First-principles data

Within PET-MAD-S 1.6 (machine-learned potential), Zr$_4$PtIn$_2$Ga (I4/mmm, tetragonal) is found to have a formation energy per atom of -0.56 eV/atom.